DFT results

Task: estimate the r²SCAN result for ScNiZn (space group Cmcm, orthorhombic).
Answer: total e–ph coupling constant 0.36, relative contribution of the three lowest phonon branches to λ 20 %, superconducting T_c 0.13 K, superconducting Tc from anisotropic theory 0.24 K, superconducting transition temperature from the McMillan formula 0.15 K and Tc (Allen-Dynes) 0.15 K

Q: What does r²SCAN give for LuCuIn (space group P-62m)?
A: The total e–ph coupling constant is 0.25, the relative contribution of the three lowest phonon branches to λ is 30 %, the superconducting T_c is 0.00 K, the superconducting Tc from anisotropic theory is 0.00 K, the electronic specific heat coefficient γ including electron-phonon enhancement is 2.8 mJ/(K² mol of formula units) and the Fermi-level density of states g(E_F) summed over spin is 0.31 per eV per atom.

Task: estimate the PBEsol + SOC result for Ta₂C (space group Pnnm, orthorhombic).
Answer: total e–ph coupling constant 0.21, relative contribution of the three lowest phonon branches to λ 27 %, superconducting T_c 0.00 K, superconducting Tc from anisotropic theory 0.00 K, electronic specific heat coefficient γ including electron-phonon enhancement 2.0 mJ/(K² mol of formula units) and Fermi-level density of states g(E_F) summed over spin 0.24 per eV per atom
In experiments on Ta2C (P-3m1), the superconducting temperature is 3.2 K.

Task: estimate the r²SCAN result for YCoGe2 (space group Cmcm).
Answer: total e–ph coupling constant 0.41, relative contribution of the three lowest phonon branches to λ 26 %, superconducting T_c 0.30 K, superconducting Tc from anisotropic theory 0.35 K, superconducting transition temperature from the McMillan formula 0.35 K and Tc (Allen-Dynes) 0.35 K